Simulation summary

According to r²SCAN+U, Ce$_{2}$NBr$_{3}$ in I4$_{1}$/a has a mean Bader basin volume V$_{Bader}$ of Ce of 20.9 Å3, a mean Bader basin volume V$_{Bader}$ of N of 16.0 Å3 and a mean Bader basin volume V$_{Bader}$ of Br of 35.5 Å3. At the r²SCAN level, Co$_{7}$Hf$_{4}$Si$_{6}$ in Im-3m shows a number of electrons in occupied 5d states per Hf atom of 3.2, an occupied Hf 5d band center relative to the Fermi level of -3.57 eV, a number of electrons in occupied 3d states per Co atom of 8.0, an occupied Co 3d band center relative to the Fermi level of -2.39 eV, a number of electrons in occupied 3p states per Si atom of 3.0 and an occupied Si 3p band center relative to the Fermi level of -4.36 eV. According to r²SCAN+D3(BJ), a freestanding sheet of Sb$_{2}$STe$_{2}$ in Pm (2 layers) has a cleaving energy of 0.3 J/m2. At the r²SCAN+rVV10 level, SnK$_{2}$As$_{2}$Se$_{6}$ in P-3 shows an E$_{f}$ of -0.7 eV per atom. At the r²SCAN, Reuss's bound at 300 K level, Nb$_{3}$Sb$_{2}$Te$_{5}$ in I-43m shows a bulk modulus in the Reuss approximation at T = 300 K from the r2SCAN meta-GGA of 94.9 GPa. At the HSE06+BSE level, HCl3 in P21/m shows an exciton binding energy (lowest direct state) of 2.801 eV and an energy of the first bright exciton of 2.735 eV. According to r²SCAN+rVV10, C$_{6}$H$_{2}$Br$_{2}$N$_{2}$O in P2$_{1}$2$_{1}$2$_{1}$ has an energy separation between the two highest valence bands of 0.00 eV. At the r²SCAN level, Hf4Zr2Ga3N3 in C2/c shows a d$_{NN}$(Hf–N) of 2.23 Å, a d$_{NN}$(Zr–N) of 2.29 Å and a d$_{NN}$(Hf–Ga) of 2.86 Å. According to r²SCAN+U, CaMn2SnO6 in R3 has an E$_{f}$ of -2.2 eV per atom. According to r²SCAN+rVV10, YLaSb in I4/mmm has a R(450 nm) of 39 %, a R(550 nm) of 43 %, a R(633 nm) of 49 % and a R(650 nm) of 50 %. According to r²SCAN+U, MnCrP$_{2}$O$_{8}$ in P2$_{1}$/m has an E$_{f}$ of -2.4 eV per atom. At the PBEsol level, InLa$_{2}$BaN in P4/mmm (remark: without LO-TO splitting) shows a highest Γ-point phonon frequency of 260 cm⁻¹. At the PBEsol level, MnK$_{2}$Cl$_{4}$Br$_{2}$ in I4/mmm shows an E$_{f}$ of -1.4 eV per atom. According to r²SCAN+rVV10, Ni$_{6}$VTiSc$_{4}$ in C2/m has a density of states within about 0.4 eV of the Fermi energy of 0.736 states/eV per atom. At the r²SCAN+rVV10 shifted to the HSE06 gap level, C$_{12}$H$_{16}$N$_{2}$O$_{4}$Se in C2 shows an E$_{onset}$ (direct absorption, α = 1/μm) of 5.33 eV, a computed absorption edge offset above E$_{g}$ of 0.18 eV, an E$_{onset}$ (direct absorption, α = 10/μm) of 5.55 eV, a direct contribution to the absorption coefficient at 589 nm of 0.00 per μm and a photovoltaic efficiency limit of a 0.5 μm film from direct optical transitions of 0.0 %. According to r²SCAN, Au$_{3}$Zr$_{2}$Mg in P4/mmm has a Zr spin moment magnitude (with SOC) of 0.46 μB.